{"compound": "Bi2Ge2PoTe4", "space_group": "P3m1", "method": "r2SCAN+D4", "net moment per formula unit [μB]": 0.00}